Sr2SnS4 (P21/m)
functional: DFT (PBEsol)
cell volume: 365.6 Å³
number of atoms in the cell: 14

GeSb2Te4 (R-3m)
functional: PET-OMAD-S (machine-learned potential)
cell volume V (hexagonal axes, 21 atoms): 604.3 Å³

sphalerite SeZn
functional: DFT-LDA
conventional cell volume: 173.6 Å³
number of atoms in the cell: 8

NbOs₃ (P6₃/mmc)
functional: r2SCAN meta-GGA
unit cell volume (8 atoms): 119.2 Å³
volume per atom: 14.90 Å³